Calculated properties

| crystal | symmetry | system | theory | remark | result |
|---|---|---|---|---|---|
| NaSrAs | #189 | - | strained cells' stresses (r2SCAN+rVV10) | - | longitudinal modulus M passed to AMSET 79 GPa |
| rhombohedral LaAlO3 | - | (10-14) facet, O termination above LaAlO, from the bulk band edges | HSE06 | - | E_vac − E_CBM 2.19 eV |
| Tl2Ce2NpS6 | #12 | - | r2SCAN+rVV10 | - | E_above_hull 69 meV atom⁻¹; cohesive energy 5.04 eV atom⁻¹; density ρ 5.70 g/cm^3; ΔH_f (incl. SOC) -1.659 eV atom⁻¹ |
| TiSi2-type TiGe2 | - | +1% equibiaxial strain in (001) | r2SCAN | - | electronic density of states near the Fermi level (within about 0.2 eV) 0.334 states/eV per atom; E_strained − E_unstrained 2.189 meV atom⁻¹; mean in-plane normal stress in the tension-positive convention 2.255 GPa |
| ZnTiN2 | #9 | - | r2SCAN | - | density ρ 4.90 g/cm^3; E_hull (compound itself excluded from the hull) -52 meV atom⁻¹; cohesive energy 4.99 eV atom⁻¹ |
| BaMnO2Cl | #63 | - | r2SCAN+U shifted to the HSE06 gap | - | index of refraction for a-polarized light (589 nm) 1.86; refractive index along the b axis at 589 nm 1.72; refractive index along the c axis at 589 nm 1.92 |
| Y3RuRh2 | #65 | - | r2SCAN | - | resistivity × MFP, worst axis 15.7 ×10⁻¹⁶ Ω m² |
| Ba2MgRh4Sn3 | #115 | - | r2SCAN | - | density of states at the Fermi level 0.46 per eV per atom |
| Ag2TeS3 | #9 | Cl-on-S substitution, crystallographic site 4a located at 0.26, 0.46, 0.68 | DD-RSH-CAM | - | (0/+) defect level above the top of the valence band 1.34 eV; (0/+) defect level below the bottom of the conduction band 1.24 eV; (-/0) defect level above the top of the valence band 1.45 eV; (-/0) defect level below the bottom of the conduction band 1.14 eV |
| ErCuS2 | #62 | - | r2SCAN | - | high-frequency dielectric constant 7.12; lattice contribution to the permittivity ε_latt 7.29; n 2.67; birefringence 0.175; sub-bandgap reflectance 0.207; optical polarizability 12.9 Å³ per formula unit |
| Ti7TaC8 | #225 | - | r2SCAN | - | resistivity temperature coefficient α at 300 K 0.53 % per K; specific electrical resistance at 77 K 0.66 μΩ-cm; 8 nm wire resistivity at 300 K along the best of three axes 24 μΩ-cm; current-weighted electron mean free path at 300 K 14 nm; Drude relaxation time at 300 K 18 fs; electron thermal conductivity k_e at 300 K (WF law) 55 W/mK |
| WOBr4 | #79 | - | r2SCAN+rVV10 | - | nearest-neighbour W–O distance 1.75 Å; nearest-neighbour W–Br distance 2.46 Å |
| MnTa2Se5 | Cmcm | - | r2SCAN+rVV10 | - | average volume of manganese atoms by Bader partitioning 12.4 Å^3; average volume of tantalum atoms by Bader partitioning 13.8 Å^3; average volume of selenium atoms by Bader partitioning 28.9 Å^3 |
| Rh5Ir4 | I4/mmm | - | r2SCAN | metallic, and in good metals electrons carry most of the heat | Pugh's ratio B/G 1.65; speed of longitudinal sound waves 5.87 km/s; transverse speed of sound 3.40 km/s; mean acoustic wave velocity 3.77 km/s; Debye temperature T_D 466 K; κ_L,min 1.2 W/mK |
| Ti3Ta2B6 | #65 | - | r2SCAN | - | net magnetic moment μ 0.00 Bohr magnetons per atom |
| Ce2NiIr | P21/m | - | r2SCAN | - | theoretical E_gap with SO coupling 0.00 eV |
| Ti15Si9C | P63mc | - | r2SCAN | - | Ti 3d PDOS at E_F (states/eV/Ti atom) 0.86; Si 3p PDOS at E_F (states/eV/Si atom) 0.078; C 2p PDOS at E_F (states/eV/C atom) 0.067 |
| Co3Ga4 | #229 | - | r2SCAN | the magnetic order is undecided | maximum local magnetic moment 0.78 μ_B; magnetization 0.00 T; magnitude of the spin polarization at the Fermi level 0.00 %; FM stabilisation energy against the most favourable competing order -4 meV per magnetic atom |
| BaNiC2 | #38 | - | r2SCAN | - | phonon cutoff frequency 1526 cm⁻¹; average phonon frequency ⟨ω⟩ 367 cm⁻¹; Debye temperature from the mean phonon frequency 705 K; width of the largest phonon bandgap 962 cm⁻¹; ZPVE 68.3 meV atom⁻¹; isochoric specific heat capacity (298 K) 0.355 J/(g K) |
| Pt2ZnGa2 | - | (100) film, about 14 Å thick (on the ordered crystal's own axes) | HISS | - | electronic density of states near the Fermi level (within about 0.2 eV) 0.283 states/eV per atom |
| NbOBr3 | P-421m | - | r2SCAN+rVV10 and r2SCAN | - | largest squared electromechanical coupling factor for thickness-shear vibration 0.0 %; largest effective transverse piezoelectric coefficient of a clamped film 0.02 C m⁻²; highest figure of merit for piezoelectric energy harvesting 0.01 GPa |
| ScCu4In | #216 | p-type carriers | HSE06+SOC | - | Seebeck coefficient (1e+18 cm⁻³ doping, 300 K) 20 μV K⁻¹; Seebeck coefficient (1e+19 cm⁻³ doping, 300 K) 21 μV K⁻¹; Seebeck coefficient (1e+20 cm⁻³ doping, 300 K) 30 μV K⁻¹; Seebeck coefficient (1e+21 cm⁻³ doping, 300 K) 55 μV K⁻¹ |
| Y2Sc3N5 | #160 | - | r2SCAN | - | lowest ω_opt(Γ) (< 0 if imaginary) 46.99 cm⁻¹; average high-frequency dielectric constant 6.083; directionally averaged long-wavelength refractive index 2.466; refractive index difference n_e − n_o -0.016 |
| CoPt2Ni4 | - | (100) film, about 8 Å thick (on the ordered crystal's own axes), with Fe for the outermost Pt | HSE06 | - | theoretical band gap 0.00 eV |